DFT-r2SCAN predicts that substitutional Bi on the Si site at the MoSi₂(110)/Si(001) interface (0.56 x 10^14 cm^-2) (remark: a nearly equal site gives another shift; an idealized interface; this method failed its lab check) has a shift of the electron barrier (doped less clean) of -0.05 eV. DFT-HSE06 predicts that substitutional As on the Si site at the PdSi(001)/Si(111) interface (1.3 x 10^14 cm^-2) (remark: an idealized interface; the same calculation in r2SCAN failed its lab check) has a shift of the electron barrier (doped less clean) of 0.05 eV. DFT-r2SCAN gives Zr-for-Ni substitution at the NiSi/Si interface, NiSi(001) ∥ Si(001) (1.12 x 10^14 cm^-2) (remark: another sort of site lies lower; an idealized interface; this method failed its lab check) a shift of the electron barrier (doped less clean) of -0.09 eV. DFT-HSE06 gives substitutional B on the Ge site at the PdGe(001)/Ge(111) interface (1.2 x 10^14 cm^-2) (remark: a coarse k-mesh; an idealized interface; the same calculation in r2SCAN failed its lab check) a shift of the electron barrier (doped less clean) of 0.15 eV.